First-principles data

1. NiSi26C27 (space group F-43m): r2SCAN calculated band gap 0.00 eV
2. Ba2Cd2As3 (space group C2/m), positive charge carriers (holes): HSE06 + spin-orbit coupling highest power factor over relaxation time (300 K) 7.3 ×10¹⁰ W/(m K² s), highest power factor over relaxation time (600 K) 13 ×10¹⁰ W/(m K² s), highest power factor over relaxation time (900 K) 16 ×10¹⁰ W/(m K² s)
3. CaLaAgSn (space group F-43m): r2SCAN wavelength (dip in reflectance) 670 nm, reflectance (dip in reflectance) 44 %
4. Rb2Pd3S4 (space group Fmmm), T = 600 K: r2SCAN frequency below which heat is carried in 100 nm grains (50%) 92 cm-1, frequency below which heat is carried in 100 nm grains (90%) 159 cm-1
5. Ba2Tl2O5 (space group Ima2), ε_biax = +2.4% in the (001) plane, all other strains zero: r²SCAN+SOC energy relative to the unstrained cell 12.82 meV/atom, mean in-plane stress, positive in tension 4.424 GPa
6. ordered In0.8Ga0.2P0.2Sb0.8 (space group Imm2): r2SCAN calculated band gap 0.00 eV
7. GaN/In0.25Al0.5625Ga0.1875N heterojunction, (0001) orientation, at the in-plane lattice constant of GaN: HSE06 + spin-orbit coupling (remark: this method failed a lab check: barrier for holes) hole barrier from the first layer into the second 0.0619 eV
8. Tl3SeBr (space group C2/m): r²SCAN+rVV10 shifted to the HSE06 gap refractive index at long wavelengths 3.06, electronic permittivity 9.34, refractive index at 589 nm 3.56, birefringence at long wavelengths 0.277, birefringence at 589 nm 0.267, onset of direct absorption at 1 per μm 1.36 eV
9. Sr3OsO6 (space group P-1): r2SCAN energy of formation -2.42 eV/atom
10. BaIn6 (space group P4/nbm): r2SCAN interband ε2 (0.5 eV) 44, interband ε2 (0.75 eV) 37, interband ε2 (1 eV) 45, interband ε2 (1.25 eV) 39, interband ε2 (1.5 eV) 32, interband ε2 (2 eV) 29
11. TaNi4Ga3 (space group R-3m): r2SCAN permittivity at 633 nm (ε1) 4.8, permittivity at 633 nm (ε2) 18
12. lanthanum metaphosphate (space group Cc): HSE06 calculated band gap 7.48 eV
13. Ba2CaBi2 (space group Cmc21): r²SCAN + spin-orbit coupling (remark: The undoped crystal's own electrons and holes change the coefficient by 10 μV/K or more up to 10¹⁸ per cm³ at 900 K, and the second set's often at heavier doping and lower temperature too. Those values hang on the gap, and on giving electrons and holes the same relaxation time. r2SCAN usually makes a gap too narrow) undoped Seebeck coefficient with scattering by density of states (600 K) -608 μV/K, undoped Seebeck coefficient with scattering by density of states (900 K) -430 μV/K
14. copper metaborate CuB2O4: r²SCAN+D3 net moment 0.10 μB/atom
15. WC-type vanadium nitride: PBEsol+DMFT at 600 K magnetic ions' share of the states at the poorer edge of the gap by DMFT, taken as 0 if there is no gap or a wide band sets it 0.00 %
16. film of hexagonal V2AlC(0001) on orthorhombic CsCuO(110): r²SCAN+rVV10 shortest distance across 3.42 Å, interface dipole 3.04 eV
17. Cs2MgH4 (space group I4/mmm), at 300 K: r2SCAN frequency below which heat is carried (50%) 44 cm-1, frequency below which heat is carried (90%) 75 cm-1
18. (10-10) β-copper(I) iodide surface (space group P-3m1), terminated by CuI over CuI: r²SCAN+rVV10 filled surface states above valence top 0.26 eV, empty surface states below conduction bottom 0.22 eV, tensile surface stress averaged over directions -0.1 N/m
19. CsKPdC2 (space group P3m1): LDA lowest optical phonon at the zone centre (negative if imaginary) 36.86 cm⁻¹, mean electronic relative permittivity 5.453, long-wavelength refractive index (mean over directions) 2.335
20. a-C5H34Si61 (2.059 g/cc): r²SCAN+rVV10 (remark: a learned potential made the glass; the alloy has partly unmixed) harmonic heat capacity (100 K) 0.354 J/(g K), harmonic heat capacity (150 K) 0.539 J/(g K), harmonic heat capacity (200 K) 0.683 J/(g K), harmonic heat capacity (250 K) 0.790 J/(g K), harmonic heat capacity (300 K) 0.869 J/(g K), harmonic heat capacity (400 K) 0.976 J/(g K)
21. CsAgO (space group I4/mmm), Sr on Ag's site: HSE06 transition level above valence band (+1/0) 2.33 eV, transition level below conduction band (+1/0) 0.42 eV
22. CaPb3 (space group Pm-3m): r2SCAN elastic constant (C11) 64.0 GPa, elastic constant (C12) 31.7 GPa, elastic constant (C44) 21.5 GPa
23. TlPu2F7 (space group Cmmm): r2SCAN energy of formation -3.62 eV/atom
24. Pb3O4 (space group Pbam), +1% uniaxial strain along [100]: PBEsol mean electron mass 0.55 m_e